{"formula": "heazlewoodite (Ni3S2)", "xc": "HSE06+D3", "remark": "D3 may have made this false", "Debye temperature [K]": 462}